At the PET-OMat-S (machine-learned potential) level, ordered In₀.₅Ga₀.₅As (space group P3m1, #156) shows a conventional cell volume of 107.1 Å³, a number of atoms in the cell of 4 and a volume per atom of 26.76 Å³.

At the optPBE-vdW level, Co₃Zn₂Ge (space group P3̄m1, #164) shows a conventional cell volume (6 atoms) of 71.69 Å³ and a volume per atom of 11.95 Å³.

According to r2SCAN, ScHf₇N₁₀ (space group Pm, #6) has a conventional cell volume of 229.5 Å³ and a number of formula units Z of 1.

At the PBEsol level, CsNa₂H₂F (space group Immm, #71) shows a conventional cell volume (12 atoms) of 219.8 Å³.

At the EAM (force field) level, PtAu2 (space group P-3m1) shows a conventional cell volume of 49.18 Å³ and a number of atoms in the cell of 3.

According to r2SCAN, Pt₄O₅ (space group P4₂/m, #84) has a conventional cell volume of 226.3 Å³ and a number of atoms in the cell of 18.

At the PET-OMAD-S (machine-learned potential) level, Ag₂CaSiS₄ (space group Pmn2₁, #31) shows a conventional cell volume (Z = 2) of 357.0 Å³ and a volume per atom of 22.32 Å³.

At the r2SCAN+rVV10 level, P2O3 (space group P21/c) shows a conventional cell volume (Z = 4) of 285.2 Å³.

According to HSE06, CaMn(BO3)2 (space group R-3) has a conventional cell volume (hexagonal axes) of 300.3 Å³ and a number of formula units Z of 3.

At the r2SCAN+SOC level, HfPt₂Au (space group P4/mmm, #123) shows a conventional cell volume of 68.11 Å³, a number of formula units Z of 1 and a volume per atom of 17.03 Å³.

At the PBE+U level, Sr₄Fe₆SeO₁₆ (space group Fmm2, #42) shows a conventional cell volume (Z = 4) of 1891 Å³ and a volume per atom of 17.51 Å³.

According to PBE, AgCu₄Al₅ (space group C2/m, #12) has a conventional cell volume (Z = 2) of 298.3 Å³ and a volume per atom of 14.92 Å³.

At the r2SCAN+rVV10 level, Nd₂As₃Se₂ (space group C2/m, #12) shows a conventional cell volume of 674.2 Å³ and a number of atoms in the cell of 28.

At the PBEsol level, Nb2Pd (space group I4/mcm) shows a conventional cell volume (12 atoms) of 204.5 Å³ and a volume per atom of 17.04 Å³.

At the PBEsol level, Mn₃FeNi₂Ge₂ (space group Fmmm, #69) shows a conventional cell volume (Z = 4) of 372.7 Å³ and a volume per atom of 11.65 Å³.

At the HSE06 level, Fr2MoOBr5 (space group I4mm) shows a conventional cell volume (Z = 2) of 679.0 Å³.

According to r2SCAN, PdBe₄B (space group R3m, #160) has a conventional cell volume (hexagonal axes, Z = 3) of 152.3 Å³.

At the rev-vdW-DF2 level, SnPtS2Se2 (space group P2/m) shows a conventional cell volume of 135.2 Å³ and a number of formula units Z of 1.

According to MACE-MPA-0 (machine-learned potential), calcium nitride (space group P6₃/mmc, #194) has a conventional cell volume (10 atoms) of 189.2 Å³.

At the BEEF-vdW level, In₂SSe₂ (space group Cc, #9) shows a conventional cell volume of 619.6 Å³ and a number of atoms in the cell of 20.

At the r2SCAN+SOC level, Ti₂NbW₃N₆ (space group R3, #146) shows a conventional cell volume (hexagonal axes) of 360.0 Å³, a number of formula units Z of 3 and a volume per atom of 10.00 Å³.

According to r2SCAN+D3(BJ), C₆H₁₆Cu₂N₂O₁₂ (space group P1̄, #2) has a conventional cell volume of 338.6 Å³ and a number of formula units Z of 1.

According to r2SCAN, Ir₂InGa (space group P4/mmm, #123) has a conventional cell volume of 61.20 Å³ and a number of formula units Z of 1.

At the MACE-MPA-0 (machine-learned potential) level, Pb2AlNbO6 (space group P4/mmm) shows a conventional cell volume of 128.1 Å³ and a number of formula units Z of 1.

At the PBEsol level, Al4P3As (space group Cm) shows a conventional cell volume (16 atoms) of 336.4 Å³.

At the SevenNet-0 (machine-learned potential) level, NdCd (space group Pm-3m) shows a conventional cell volume (Z = 1) of 57.69 Å³.

According to LDA, NbAg₂ (space group P6/mmm, #191) has a conventional cell volume (Z = 1) of 48.85 Å³.

According to r2SCAN, GeTcO4 (space group P21/c) has a conventional cell volume (Z = 4) of 242.6 Å³ and a volume per atom of 10.11 Å³.

At the PBEsol level, Ni₅Al₃ (space group Cmmm, #65) shows a conventional cell volume (Z = 2) of 181.0 Å³.

According to LDA, ZrSeTe (space group P3̄m1, #164) has a conventional cell volume (Z = 2) of 158.0 Å³.

According to SCAN, α-SnS (space group Pnma) has a conventional cell volume (8 atoms) of 201.3 Å³.

According to r2SCAN+D3(BJ), PtNb₂S₆ (space group C2/m, #12) has a conventional cell volume of 345.7 Å³ and a number of atoms in the cell of 18.